Computed values

Within SG4, Ba₃SiO (space group Imma) is found to have a wavenumber of the lowest-lying optical phonon at the Brillouin zone centre (negative if imaginary) of 11.44 1/cm.
Within DFT-PBEsol, Ti₅VC₆ (space group P3̄m1) is found to have a wavenumber of the lowest-lying optical phonon at the Brillouin zone centre (negative if imaginary) of 125.7 1/cm, a phonon-induced electrical resistivity parallel to the basal plane at 300 K of 36.92 μΩ-cm, a phonon contribution to the c-axis resistivity at 300 K of 34.72 μΩ-cm, a λ_e-ph of 0.415 and a mean free path l_e of conduction electrons at 300 K of 6.723 nm.